formula; space group; functional; result
PbZr2O6; P-31m; r2SCAN meta-GGA; "unit cell volume (Z = 1) 117.5 Å³; volume per atom 13.06 Å³"
intermetallic AlNi2Cu3; No. 191; r2SCAN meta-GGA; unit cell volume (Z = 1) 74.90 Å³
Ac2ScCrO6 (actinium scandium chromium oxide); No. 14; r2SCAN+U; "unit cell volume (20 atoms) 261.0 Å³; volume per atom 13.05 Å³"
C24H24N2O2; No. 2; r2SCAN+rVV10; unit cell volume (Z = 1) 466.4 Å³
D022 Al3Ta; -; DFT-LDA; unit cell volume (Z = 2) 121.9 Å³
V5SiC2; No. 63; r2SCAN meta-GGA; "unit cell volume 358.1 Å³; number of atoms in the cell 32; volume per atom 11.19 Å³"
Ni2MoO6 (nickel molybdenum oxide); No. 147; r2SCAN+U; unit cell volume (Z = 4) 468.7 Å³
Hg3Cd3Se5Te; No. 156; r2SCAN meta-GGA; unit cell volume (12 atoms) 362.0 Å³